Calculated properties

r²SCAN run on Sc5TiCo6 in Cmmm finished: volume of the unit cell (24 atoms) = 361.7 Å³
rev-vdW-DF2 run on HfTiVS6 in P3m1, #156 finished: volume of the unit cell (Z = 1) = 173.4 Å³
vdW-DF-cx run on AgTe3 in Im-3m, #229 finished: volume of the unit cell = 221.8 Å³, number of atoms in the cell = 8, volume per atom = 27.73 Å³
rVV10 run on GaAlSe2 in P-6m2, #187 finished: volume of the unit cell = 206.1 Å³, number of formula units Z = 2
MACE-MPA-0 (machine-learned potential) run on MnWO4 (manganese tungsten oxide) in P-1, #2 (remark: not the ground state) finished: volume of the unit cell (Z = 2) = 148.3 Å³
r²SCAN+rVV10 run on InSn2Te3 in Immm finished: volume of the unit cell = 371.3 Å³, number of atoms in the cell = 12
r²SCAN run on Zr2AsO2 in P-3m1 finished: volume of the unit cell = 74.60 Å³, number of formula units Z = 1
revPBE+D3 run on Y5Pb3 in P6_3/mcm, #193 finished: volume of the unit cell (16 atoms) = 452.6 Å³
SevenNet-l3i5 (machine-learned potential) run on In2Al2GaP4As in Imm2, #44 finished: volume of the unit cell = 469.4 Å³, number of formula units Z = 2
GGA-PBE run on Mn3Co4Sn in P4/mmm finished: volume of the unit cell = 100.2 Å³, number of atoms in the cell = 8, volume per atom = 12.52 Å³
rev-vdW-DF2 run on ZrSe2Cl2 in C2/m, #12 finished: volume of the unit cell (Z = 4) = 491.9 Å³, volume per atom = 24.60 Å³
r²SCAN run on ZrPd15Bi4 in P4/mmm, #123 finished: volume of the unit cell (Z = 1) = 340.4 Å³